First-principles data

r²SCAN+U predicts that Na3CoIn3O8 [No. 166] has a distance to the convex hull of 51 meV/atom and a ρ of 5.32 g/cm³.
r²SCAN gives La2AmO5 [No. 15] a distance to the convex hull of 16 meV/atom, a cohesive energy (E_coh) of 6.49 eV/atom, a ρ of 7.59 g/cm³ and a formation enthalpy with spin-orbit coupling of -3.496 eV/atom.
r²SCAN+rVV10 gives Rb4Pu3SbTe8 [R-3m] a distance to the convex hull of 0.0 meV/atom, a cohesive energy (E_coh) of 3.57 eV/atom, a ρ of 6.02 g/cm³ and a formation enthalpy with spin-orbit coupling of -1.221 eV/atom.
r²SCAN+rVV10 gives K2MgUS4 [No. 10] a distance to the convex hull of 28 meV/atom, a cohesive energy (E_coh) of 4.45 eV/atom, a ρ of 3.96 g/cm³ and a formation enthalpy with spin-orbit coupling of -1.708 eV/atom.
r²SCAN+rVV10 predicts that RbInGa2Cl8 [P-3] has a distance to the convex hull of 26 meV/atom, a cohesive energy (E_coh) of 3.20 eV/atom and a ρ of 2.83 g/cm³.
r²SCAN+rVV10 predicts that Na2Pa2USe6 [No. 12] has a distance to the convex hull of 68 meV/atom, a cohesive energy (E_coh) of 5.00 eV/atom, a ρ of 6.62 g/cm³ and a formation enthalpy with spin-orbit coupling of -1.524 eV/atom.
r²SCAN gives K4(O2)F6 [No. 2] a distance to the convex hull of 72 meV/atom, a cohesive energy (E_coh) of 3.13 eV/atom and a ρ of 2.17 g/cm³.
r²SCAN gives Ba2Ru3O8 [C2/m] a distance to the convex hull of 67 meV/atom, a cohesive energy (E_coh) of 5.30 eV/atom and a ρ of 6.03 g/cm³.
r²SCAN predicts that YP5O14 [No. 15] has a distance to the convex hull of 0.0 meV/atom, a cohesive energy (E_coh) of 5.58 eV/atom and a ρ of 3.02 g/cm³.
r²SCAN gives RaMgCr2O8 [No. 164] a distance to the convex hull of 4 meV/atom, a cohesive energy (E_coh) of 5.15 eV/atom, a ρ of 4.17 g/cm³ and a formation enthalpy with spin-orbit coupling of -2.411 eV/atom.
r²SCAN predicts that Sr2Ag [No. 12] has a distance to the convex hull of 7 meV/atom, a cohesive energy (E_coh) of 2.34 eV/atom, a density of states at the Fermi level of 0.77 per eV per atom and a ρ of 3.93 g/cm³.
r²SCAN predicts that Ag9GaSe6 [P213] has a distance to the convex hull of 0.0 meV/atom, a cohesive energy (E_coh) of 2.98 eV/atom and a ρ of 7.19 g/cm³.